Computed values

compound	space group	method	result	expt.
NaNpF$_{4}$	I4$_{1}$/amd, no. 141	r2SCAN	cohesive energy 5.25 eV/atom; density 6.35 g/cm³; formation energy with spin-orbit coupling -3.710 eV/atom	-
CoGe	Pnma	r2SCAN	cohesive energy 4.41 eV/atom; density 8.37 g/cm³	CoGe (Ni3Sn4 type, C2/m): density 8.24 g/cm³ (pycnometric)
Am(IO3)3	P21/c	r2SCAN	cohesive energy 3.36 eV/atom; density 6.11 g/cm³; formation energy with spin-orbit coupling -0.923 eV/atom	-
Ba2Sr4Ca3	C2/m	r2SCAN	cohesive energy 1.91 eV/atom; density 2.58 g/cm³	-
Na$_{3}$Pa$_{2}$NpN$_{6}$	C2/m, no. 12	r2SCAN	cohesive energy 5.41 eV/atom; density 7.69 g/cm³	-
SrLa8	I4/mmm	r2SCAN	cohesive energy 3.64 eV/atom; density 5.72 g/cm³	-
CsK$_{2}$O	P-1, no. 2	r2SCAN+rVV10	cohesive energy 2.26 eV/atom; density 2.18 g/cm³	-
SbBr$_{11}$	P-1, no. 2	r2SCAN+rVV10	cohesive energy 1.80 eV/atom; density 4.16 g/cm³; formation energy with spin-orbit coupling -0.208 eV/atom	-
Np(HPO$_{3}$)$_{2}$	C2/m, no. 12	r2SCAN+rVV10	cohesive energy 5.32 eV/atom; density 4.46 g/cm³; formation energy with spin-orbit coupling -2.269 eV/atom	-
KMnNpTe3	P21/m	r2SCAN+rVV10	cohesive energy 3.94 eV/atom; density 5.60 g/cm³; formation energy with spin-orbit coupling -1.096 eV/atom	-
SrP3	C2/m	AFQMC	cohesive energy 3.797 eV/atom	-
Am3Si2B6O16	P-1	r2SCAN	cohesive energy 6.49 eV/atom; density 6.35 g/cm³; formation energy with spin-orbit coupling -2.803 eV/atom	-
Ba$_{6}$RhO$_{2}$	P-1, no. 2	r2SCAN+rVV10	cohesive energy 4.02 eV/atom; density 4.03 g/cm³	-